DFT results

- Ti6CrRh5 (Cmmm): r2SCAN cell volume (24 atoms) 347.8 Å³
- rhombohedral Pd2Pt7La3 (R-3m): PBEsol cell volume (hexagonal axes) 676.1 Å³, number of formula units Z 3
- Ba2Mo2NO5 (P4/mmm): r²SCAN+rVV10 cell volume 130.5 Å³, number of atoms in the cell 10
- tetragonal Co4MnGe6 (I-42m): GAM cell volume (Z = 2) 322.5 Å³, volume per atom 14.66 Å³
- rhombohedral K3SbS3 (R3c): PBEsol cell volume (hexagonal axes) 1223 Å³, number of atoms in the cell 42
- rhombohedral In4CdP4S (R3m): HSE06+D3 cell volume (hexagonal axes, 30 atoms) 741.9 Å³
- hexagonal CeLaH2S2 (P-6m2): r2SCAN cell volume 106.7 Å³, number of formula units Z 1, volume per atom 17.78 Å³
- orthorhombic Fe2MgAs2 (Pmma): r2SCAN cell volume (10 atoms) 188.9 Å³, volume per atom 18.89 Å³
- orthorhombic BeSiO3 (Ibca): HSE06 cell volume (40 atoms) 432.8 Å³
- tetragonal CuNi2Ru2 (I4/mmm): r2SCAN cell volume (Z = 2) 119.4 Å³
- monoclinic CsWP2O8 (C2/m): r²SCAN+U cell volume 388.6 Å³, number of atoms in the cell 24, volume per atom 16.19 Å³
- tetragonal Ni5Mo (P4/mmm): PET-OMat-S (machine-learned potential) cell volume 69.58 Å³, number of atoms in the cell 6
- monoclinic GaAl3In2As4P2 (Cm): N12 cell volume 556.3 Å³, number of atoms in the cell 24
- orthorhombic MgCaBaSe3 (Cmcm): r²SCAN+rVV10 cell volume 674.2 Å³, number of formula units Z 4
- Ca2CuO2F2 (I4/mmm): PBEsol cell volume (14 atoms) 175.8 Å³
- VNbO4 (P-4m2): TPSS cell volume 61.08 Å³, number of formula units Z 1, volume per atom 10.18 Å³
- CsKSn2Cl6 (P4/mmm): SevenNet-l3i5 (machine-learned potential) cell volume (10 atoms) 351.3 Å³
- tetragonal HfSr2S4 (I4/mmm): MACE-MPA-0 (machine-learned potential) cell volume 360.9 Å³, number of atoms in the cell 14
- BV2 (P-3m1): LDA cell volume (3 atoms) 32.48 Å³
- tetragonal Sc2SrO2 (I4/mmm): PBEsol cell volume 228.6 Å³, number of formula units Z 2, volume per atom 22.86 Å³
- monoclinic AlGa2P3 (Cm): r2SCAN cell volume 487.8 Å³, number of atoms in the cell 24
- rhombohedral Cu3Li (R-3m): mBEEF cell volume (hexagonal axes, 12 atoms) 137.7 Å³
- orthorhombic FeZr2 (Cmcm): MACE-MPA-0 (machine-learned potential) cell volume 219.6 Å³, number of atoms in the cell 12, volume per atom 18.30 Å³
- trigonal ordered ZnS0.375Se0.125Te0.5 (P3m1): PET-OMat-S (machine-learned potential) cell volume 404.3 Å³, number of atoms in the cell 16
- CsCl-type MgPd (Pm-3m): PBE cell volume (Z = 1) 32.57 Å³
- spinel Mn2ZnO4: LAK cell volume 311.1 Å³, number of formula units Z 4, volume per atom 11.11 Å³
- Mo6Fe6C (Fd-3m): r2SCAN cell volume 1342 Å³, number of formula units Z 8
- MgTe (F-43m): r2SCAN cell volume (Z = 4) 269.6 Å³
- triclinic C10H7P3 (P-1): r²SCAN+rVV10 cell volume 492.8 Å³, number of formula units Z 2
- tetragonal CeOSe (P4/nmm): r2SCAN cell volume 108.9 Å³, number of formula units Z 2
- LiTlBr2 (Cmcm): PBEsol cell volume (Z = 4) 458.4 Å³, volume per atom 28.65 Å³
- cubic AlAg2Mg (Fm-3m): EAM (force field) cell volume (Z = 4) 298.1 Å³, volume per atom 18.63 Å³